Within HSE06 hybrid DFT, Ag1 Ga24 In7 O48 [P1, triclinic] is found to have an energy of formation of -1.80 eV/atom. Within HSE06 + spin-orbit coupling, electrons in Cs4CdSb2Cl12 [R-3m] is found to have a Seebeck coefficient at 300 K (doping 1e+18 per cm³) of -505 μV/K, a Seebeck coefficient at 300 K (doping 1e+19 per cm³) of -309 μV/K, a Seebeck coefficient at 300 K (doping 1e+20 per cm³) of -132 μV/K and a Seebeck coefficient at 300 K (doping 1e+21 per cm³) of -16 μV/K. Au2 Ba1 Mg1 [Pnma, orthorhombic] was studied in r2SCAN meta-GGA, where its reflectance (450 nm) equals 50 %, its reflectance (550 nm) equals 55 %, its reflectance (633 nm) equals 65 % and its reflectance (650 nm) equals 65 %. Within r2SCAN meta-GGA, Ca1 P2 Sr1 Zn1 [Cmc2_1, orthorhombic] (evaluated at temperature T = 300 K) is found to have a median speed (heat carriers along the worst direction) of 1.8 km/s and a median lifetime (heat carriers along the worst direction) of 11 ps. Holes in Y4Ti3O12 [P-1] was studied in HSE06 + spin-orbit coupling, where its Seebeck coefficient at 900 K (doping 1e+18 per cm³) equals 762 μV/K, its Seebeck coefficient at 900 K (doping 1e+19 per cm³) equals 564 μV/K, its Seebeck coefficient at 900 K (doping 1e+20 per cm³) equals 366 μV/K and its Seebeck coefficient at 900 K (doping 1e+21 per cm³) equals 168 μV/K. Li_{i} in Zn3O(SO4)2 (zinc oxysulfate) [P2_1/m, monoclinic] was studied in r2SCAN with HSE06 band edges (remark: further charges may be stable), where its transition level above valence band (+1/0) equals 5.08 eV and its transition level below conduction band (+1/0) equals 0.54 eV. Al1 Ba2 Cu1 [R3m, rhombohedral] was studied in r2SCAN+rVV10, where its width of hyperbolic range equals 0.00 eV and its mean interband ε2 from 800 to 2500 nm equals 33. Within HSE12s, the (11-20) surface of RaPbTeO6 [P312] (11.0 Å film) (remark: doubtful: it includes the strain energy of another functional's geometry) is found to have a surface energy of 0.90 J/m2. ordered Sn0.3Si0.7 [I-4m2, tetragonal] (-1.5% biaxial strain in (001), no Poisson relaxation) was studied in r2SCAN meta-GGA, where its density of states within about 0.2 eV of the Fermi level equals 0.118 states/eV per atom, its energy relative to the unstrained cell equals 6.102 meV/atom and its mean in-plane stress, positive in tension equals -2.794 GPa. Within r2SCAN meta-GGA, Ir3 Zn4 [P6_3/m, hexagonal] is found to have a states at the Fermi level of 0.44 per eV per atom. AgZn2AlSe4 [I-42m] was studied in r2SCAN meta-GGA (remark: signs depend on the cell's orientation), where its ions' part of the Pockels coefficient (r41) equals 0.63 pm/V and its ions' part of the Pockels coefficient (r63) equals 0.44 pm/V. Ba2 Ge4 La2 O13 [C2/c, monoclinic] was studied in HSE06 hybrid DFT, where its calculated least direct gap equals 5.62 eV and its calculated band gap with spin-orbit coupling equals 5.62 eV. ordered BeSe0.5S0.5 [I-42d, tetragonal] was studied in r2SCAN meta-GGA, where its mean on site force constant (Be) equals 137 N/m, its mean on site force constant (Se) equals 184 N/m and its mean on site force constant (S) equals 187 N/m. Within r2SCAN meta-GGA, Cu2 Mg1 Zn2 [R-3m, rhombohedral] is found to have a mean Bader basin volume (Mg) of 5.4 Å³, a mean Bader basin volume (Cu) of 15.9 Å³ and a mean Bader basin volume (Zn) of 15.5 Å³. ordered Hf1.5Zr0.5C [R-3m, rhombohedral] was studied in r2SCAN meta-GGA, where its net moment equals 0.00 μB/atom. Cr3 N4 Ti1 [Pm-3m, cubic] was studied in AM05 (remark: not the ground state; doubtful: it includes the strain energy of another functional's geometry), where its energy of formation equals -0.98 eV/atom. C10H14O2 [Cc, monoclinic] was studied in r2SCAN+rVV10, where its energy of formation equals -0.23 eV/atom. Within r2SCAN+U, CaFe2O4-type NaTi2O4 is found to have a nearest neighbours (Ti–O) of 1.94 Å and a nearest neighbours (Na–O) of 2.38 Å. Electrons in In1 P1 S4 [I-4, tetragonal] was studied in HSE06 + spin-orbit coupling, where its highest power factor over relaxation time (with a coefficient of at least 100 microvolt per K, 300 K) equals 8.9 ×10¹⁰ W/(m K² s). Ca1 O6 Sn2 Sr1 [Pmn2_1, orthorhombic] was studied in r2SCAN meta-GGA, where its volume equals 12.8 Å³/atom. Within r2SCAN meta-GGA, Cu1 Pu3 S6 [Cmc2_1, orthorhombic] is found to have an energy of formation of -1.69 eV/atom. Within r2SCAN+rVV10, trigonal SrMg2Sb2(0001) with a hexagonal FeSn(0001) overlayer is found to have a shortest distance across of 2.69 Å and an interface dipole of 1.70 eV. Ag2 Au1 Rh1 S4 [Pbam, orthorhombic] was studied in HSE06 hybrid DFT, where its net moment equals 0.00 μB/atom. Within GGA-PBEsol, Ca1 Ge2 O6 Sr1 [Pmma, orthorhombic] (2/2 SL) (remark: doubtful) is found to have a hole mass (harmonic mean over directions) of 0.922 m_e. ordered Ge0.25Si0.75 [Pmmn, orthorhombic] was studied in GFN1-xTB (tight binding), where its volume equals 22.6 Å³/atom. Within r2SCAN+U, In1 Mn1 O6 Te1 [Pc, monoclinic] (remark: has imaginary modes) is found to have a most imaginary phonon frequency of -27 cm-1, a highest phonon frequency of 771 cm-1 and a highest longitudinal phonon frequency at gamma of 771 cm-1. C3 S3 Ti2 Zr4 [C2/c, monoclinic] was studied in r2SCAN meta-GGA, where its plasma frequency equals 2.67 eV, its rms Fermi velocity equals 4.37 ×10⁵ m/s, its resistivity times mean free path equals 32.6 ×10⁻¹⁶ Ω m², its lowest plasma frequency equals 1.74 eV, its highest plasma frequency equals 3.03 eV and its resistivity times mean free path along best axis equals 25.8 ×10⁻¹⁶ Ω m². the Co(0001)–CaF2(110) (fluorite type) interface was studied in r2SCAN+rVV10 (remark: this method failed a lab check: a work of adhesion's change between two substrates), where its work of separation equals 0.53 J/m², its work of adhesion (at most twice the metal's surface energy) equals 0.53 J/m² and its contact angle equals 142 degrees. Hg1 I2 N2 [C2/m, monoclinic] was studied in r2SCAN+rVV10, where its energy above hull equals 38 meV/atom, its cohesive energy equals 2.83 eV/atom, its density equals 5.15 g/cm³ and its formation energy with spin-orbit coupling equals -0.176 eV/atom. The (102) surface of Mg2Au [P4/nmm] was studied in r2SCAN meta-GGA, where its surface energy equals 0.77 J/m2. Within r2SCAN+rVV10, F8 H11 N1 [P2_1/c, monoclinic] is found to have an energy above hull of 1 meV/atom, a cohesive energy of 3.37 eV/atom and a density of 1.76 g/cm³. LiMgPdSn-type CrFeCoAl was studied in r2SCAN meta-GGA, where its electrons per atom (filled shells, Al 3p) equals 2.6 and its band centre from the Fermi level (filled shells, Al 3p) equals -3.69 eV.